Computed values

crystal; symmetry; case; experiment; functional; remark; result
PbTi₂SnO₆; Fm3̄m; at 8 gigapascals; -; HSE06; -; calculated minimum direct band gap 2.249 eV
Ti₉NbZn₂; P4/mmm; -; -; r2SCAN; -; DOS(E_F) 1.10 per eV per atom
ScIrSi₃; I4mm; fixed YIrSi₃ cell; -; PET-OMat-S (machine-learned potential); -; lowest ω_opt(Γ) (< 0 if imaginary) 77.52 1/cm
Cu₃GeSe₄; I4̄2m; -; -; r2SCAN; -; enthalpy of formation -0.31 eV/atom
W₆Mn₇; R3̄m; -; -; r2SCAN; -; DOS(E_F) 0.70 per eV per atom
PdIrSbO₆; P3̄1c; -; -; r2SCAN; -; N(E_F) with SOC 0.28 per eV per atom
(101) β-BaB₄O₇ surface; -; top layer B₂O₃, then BaO₂, from the bulk band edges; -; r2SCAN; -; surface EA -0.85 eV
Ge₅SSe₃Te; R3m; -; -; PBE0-1/3; -; calculated bandgap energy 1.24 eV
BaAg₅; P6/mmm; -; -; r2SCAN; -; "superconducting energy gap 0.11 meV; London length λ_L 47 nm; coherence length ξ 720 nm; electronic specific heat coefficient γ including electron-phonon enhancement 14 mJ/(K² mol of formula units); spin-summed density of states at the Fermi energy 0.65 per eV per atom; plasma energy ħω_p 5.2 eV"
In2HfBr5I; I4mm; -; -; r²SCAN+rVV10; -; "m_h* (harmonic average over directions) 0.718 m_0; median energy of optical transitions 5.607 eV"
La2In3Sn3; Pmmm; -; -; r2SCAN; -; N(E_F) with SOC 0.46 per eV per atom
ZnTlSb; Pnma; -; -; r²SCAN+rVV10; -; "Sb-site V_zz -1.03 ×10²¹ V/m²; electric field gradient asymmetry η at the antimony nucleus 0.37; absolute value of the nuclear quadrupole coupling constant of antimony 13.5 MHz; frequency of the uppermost Sb NQR line 3.94 MHz"
BaYAlTe4; P21/m; -; -; r²SCAN+rVV10; -; "Ba-site V_zz -5.13 ×10²¹ V/m²; electric field gradient asymmetry η at the barium nucleus 0.03; absolute value of the nuclear quadrupole coupling constant of barium 29.3 MHz; frequency of the uppermost Ba NQR line 14.6 MHz; Y-site V_zz 5.86 ×10²¹ V/m²; electric field gradient asymmetry η at the yttrium nucleus 0.97"
TlHgScBr₆; P312; -; -; r²SCAN+rVV10; -; "Br-site V_zz -16.2 ×10²¹ V/m²; electric field gradient asymmetry η at the bromine nucleus 0.42; absolute value of the nuclear quadrupole coupling constant of bromine 121 MHz; frequency of the uppermost Br NQR line 62.0 MHz"
La₂Mg₂Rh₄B; I4/mmm; -; -; r2SCAN; -; "real part of the dielectric function at 633 nm 1.9; ε_2 at 633 nm 21"
CdGa₂Se₄; P4̄2m; fixed ZnGa₂Se₄ cell; unstrained CdGa2Se4 (I-4): smallest direct gap 2.5 eV (photoconductivity); PBEsol+D3(BJ); -; calculated minimum direct band gap 1.082 eV
rock-salt LaP; Fm-3m; electrons; -; HSE06 with spin–orbit coupling; -; "highest power factor normalised by the relaxation time at 300 K 8.1 ×10¹⁰ W/(m K² s); highest power factor normalised by the relaxation time at 600 K 21 ×10¹⁰ W/(m K² s); highest power factor normalised by the relaxation time at 900 K 37 ×10¹⁰ W/(m K² s)"
CsZnRuF6; Imma; -; -; HSE06; -; maximum absolute site-projected moment within Ru spheres 0.65 μ_B
Co₃O₅F; Pmn2₁; -; -; r²SCAN+U; -; enthalpy of formation -1.07 eV/atom
Zn₈GaAl₂; C2/m; -; -; r2SCAN; -; "spectral width of the hyperbolic regime 0.00 eV; interband ε_2 averaged over 800–2500 nm 35"
Rb₂GeP₂; Ibam; -; -; r²SCAN+rVV10; -; "m_e* along c 0.49 m_0; electron effective mass along the a axis 1.8 m_0; m_e* along b 6.2 m_0"
Au₈Zn₂Si; Immm; -; -; r2SCAN; -; "partial DOS of Au 5d states at E_F per eV and Au atom 0.085; partial DOS of Zn 3d states at E_F per eV and Zn atom 0.004; partial DOS of Si 3p states at E_F per eV and Si atom 0.39"
C₂H₇CoO₈P; P2₁/c; -; -; r²SCAN+U+rVV10; -; "Co-site V_zz -11.2 ×10²¹ V/m²; electric field gradient asymmetry η at the cobalt nucleus 0.46; absolute value of the nuclear quadrupole coupling constant of cobalt 114 MHz; frequency of the uppermost Co NQR line 23.9 MHz; P-site V_zz 2.96 ×10²¹ V/m²; electric field gradient asymmetry η at the phosphorus nucleus 0.73"
CsCoCl₃; P6₃/mmc; -; -; HSE06; -; calculated lowest direct bandgap 4.37 eV
WFeSi; Pnma; -; -; r2SCAN; -; ρλ figure of merit along the worst transport axis 24.6 ×10⁻¹⁶ Ω m²
CdZn₃Se₄; Amm2; -; -; r²SCAN+rVV10; -; "m*_h,a 0.32 m_0; hole effective mass along the c axis 0.79 m_0; hole mass along the b-axis 2.0 m_0"
Ta₉VO₂₅; I4̄; oxygen-site vacancy, Wyckoff site 8g, x = 0.18, y = 0.78, z = 0.01; -; HSE06; further charges may be stable; "(+1/+2) charge transition level above the VBM 3.04 eV; (+1/+2) charge transition level below the CBM 1.01 eV"
FeCu₈; I4/mmm; -; -; r2SCAN; -; enthalpy of formation 0.08 eV/atom
Si2SeS3; Cm; Ni on Si's site; -; r²SCAN+rVV10 with HSE06 band edges; -; PL FWHM (300 K, hole capture, initial charge -2) 0.30 eV
Sc2Ni3PtSi4; P-4m2; -; -; r2SCAN; -; enthalpy of formation -0.88 eV/atom
RbSm₃F₁₀; Fm3̄m; calculated at 600 K; -; r2SCAN; -; "50% quantile of the κ_L-weighted phonon frequency distribution for a 100 nm grain size 48 1/cm; 90% quantile of the κ_L-weighted phonon frequency distribution for a 100 nm grain size 178 1/cm"
V₉Nb₂; C2/m; at 9 gigapascals; -; LDA; -; density of states N(E) averaged over approximately E_F ± 0.4 eV 1.524 states/eV per atom